DFT results

compound; space group; theory; result
B3Pt4; C2/c; r2SCAN; "energy above hull 63 meV/atom; cohesive energy 6.08 eV/atom; states at Fermi level 0.25 per eV per atom; unenhanced Sommerfeld coefficient 4.13 mJ/(mol K²); density 15.31 g/cm³; formation energy with spin-orbit coupling -0.152 eV/atom"
Sc2Ni3Si2; Pbam; r2SCAN; "energy above hull 48 meV/atom; cohesive energy 5.27 eV/atom; states at Fermi level 0.30 per eV per atom; unenhanced Sommerfeld coefficient 5.04 mJ/(mol K²); density 5.49 g/cm³"